Simulation summary

crystal & symmetry & functional & mean linear thermal expansion at 300 K by r2SCAN [10⁻⁶/K] & mean linear thermal expansion from 300 to 1000 K by r2SCAN [10⁻⁶/K] & mean Grüneisen parameter at 300 K by r2SCAN & thermal pressure coefficient at 300 K by r2SCAN [MPa/K] \\
\hline
PtGeO4 & No. 10 & r2SCAN, quasi-harmonic to first order & 5.0 & 6.6 & 1.26 & 3.61 \\